First-principles data

According to r2SCAN with HSE06 band edges, F on O's site in ZnZrNb2O8 (space group P2) (site 2e at 0.28 0.8 0.81, in the growth that favours it most) has a ΔHf (EF = E_VBM + Eg/2) of -1.08 eV.

According to r2SCAN+rVV10 with HSE06 band edges, a selenium-on-tellurium antisite defect in Ag2CdGeTe2Se2 (space group C2) (defect formation energy minimized over growth conditions) has a ΔHf (EF = E_VBM + Eg/2) of 0.11 eV.

According to r2SCAN+rVV10 with HSE06 band edges, I on Se's site in SbSe2 (space group C2/m) (site 4i at 0.35 0 0.4, in the growth that favours it most) (remark: further charges may be stable) has a ΔHf (EF = E_VBM + Eg/2) of 1.47 eV.

According to r2SCAN with HSE06 band edges, Al on Ge's site in BeZnGe2As4 (space group I-4) (site 2b at 0 0 0.5, in the growth that favours it most) has a ΔHf (EF = E_VBM + Eg/2) of -0.21 eV.

At the r2SCAN with HSE06 band edges level, an oxygen vacancy in CaNb2O4 (space group Pbcm) (4d site at (0.49, 0.64, 0.25), at the chemical potential limit giving the lowest defect formation energy) shows a ΔHf (EF = E_VBM + Eg/2) of 1.19 eV.

At the r2SCAN+rVV10 with HSE06 band edges level, Te vacancy in Ta6O13(TeO3)2 (space group P63/m) (in the growth that favours it most) shows a ΔHf (EF = E_VBM + Eg/2) of 2.52 eV.

At the r2SCAN with HSE06 band edges level, Si on P's site in Ag3P11 (space group Cm) (site 4b at 0.33 0.28 0.27, in the growth that favours it most) shows a ΔHf (EF = E_VBM + Eg/2) of 0.49 eV.

At the r2SCAN+rVV10 with HSE06 band edges level, O on P's site in CdInPS (space group R3m) (in the growth that favours it most) shows a ΔHf (EF = E_VBM + Eg/2) of 1.31 eV.

At the r2SCAN with HSE06 band edges level, a sulfur vacancy in Mg2SeS (space group R-3m) (defect formation energy minimized over growth conditions) shows a ΔHf (EF = E_VBM + Eg/2) of 0.56 eV.

According to r2SCAN+rVV10 with HSE06 band edges, aluminum replacing magnesium in Mg3ZnTe4 (space group P-43m) (defect formation energy minimized over growth conditions) (remark: further charges may be stable) has a ΔHf (EF = E_VBM + Eg/2) of 0.05 eV.

According to r2SCAN with HSE06 band edges, a palladium vacancy in ZnPdF6 (space group R-3) (defect formation energy minimized over growth conditions) (remark: further charges may be stable) has a ΔHf (EF = E_VBM + Eg/2) of 7.21 eV.

According to r2SCAN with HSE06 band edges, a beryllium vacancy in chalcopyrite BeSnP2 (defect formation energy minimized over growth conditions) (remark: further charges may be stable) has a ΔHf (EF = E_VBM + Eg/2) of 2.24 eV.

At the r2SCAN with HSE06 band edges level, fluorine replacing oxygen in Na3SbO3 (space group I-43m) (defect formation energy minimized over growth conditions) shows a ΔHf (EF = E_VBM + Eg/2) of 1.25 eV.

According to r2SCAN+rVV10 with HSE06 band edges, fluorine replacing oxygen in stannous oxide (space group Pmn21) (defect formation energy minimized over growth conditions) has a ΔHf (EF = E_VBM + Eg/2) of 0.41 eV.

At the r2SCAN with HSE06 band edges level, H on O's site in rutile TiO2 (space group P42/mnm) (in the growth that favours it most) (remark: further charges may be stable) shows a ΔHf (EF = E_VBM + Eg/2) of 0.19 eV.

According to r2SCAN with HSE06 band edges, chromium replacing zinc in Ba2ZnO3 (space group C2/c) (defect formation energy minimized over growth conditions) has a ΔHf (EF = E_VBM + Eg/2) of 0.11 eV.

At the r2SCAN with HSE06 band edges level, interstitial hydrogen in double perovskite Ca2ScSbO6 (defect formation energy minimized over growth conditions) shows a ΔHf (EF = E_VBM + Eg/2) of 1.00 eV.

According to r2SCAN with HSE06 band edges, the bismuth self-interstitial in tetragonal scheelite bismuth orthovanadate (defect formation energy minimized over growth conditions) has a ΔHf (EF = E_VBM + Eg/2) of 2.06 eV.

At the r2SCAN with HSE06 band edges level, Fe on Zn's site in ZnAlPSe (space group R3m) (in the growth that favours it most) (remark: further charges may be stable) shows a ΔHf (EF = E_VBM + Eg/2) of 0.95 eV.

At the r2SCAN with HSE06 band edges level, fluorine replacing oxygen in BiTeO4 (space group C2) (Wyckoff 4c, x = 0.1, y = 0.3, z = 0.36, in the chemical potential limit that most favors the defect) shows a ΔHf (EF = E_VBM + Eg/2) of 0.12 eV.

At the r2SCAN+rVV10 with HSE06 band edges level, Br on Se's site in BaSe2 (space group C2/c) (in the growth that favours it most) shows a ΔHf (EF = E_VBM + Eg/2) of 0.62 eV.

According to r2SCAN+rVV10 with HSE06 band edges, Y on Sr's site in Sr2YAlTe5 (space group Cmc21) (site 4a at 0 0.12 0.36, in the growth that favours it most) (remark: further charges may be stable) has a ΔHf (EF = E_VBM + Eg/2) of 0.12 eV.

At the r2SCAN with HSE06 band edges level, chlorine replacing sulfur in Bi3In4S10 (space group P-1) (2i, frac. coords. 0.38 0.46 0.67, growth conditions minimizing the defect's E_form) (remark: further charges may be stable) shows a ΔHf (EF = E_VBM + Eg/2) of 0.09 eV.

According to r2SCAN+rVV10 with HSE06 band edges, Al on Zn's site in Hg2ZnTe3 (space group Cc) (in the growth that favours it most) (remark: further charges may be stable) has a ΔHf (EF = E_VBM + Eg/2) of -0.08 eV.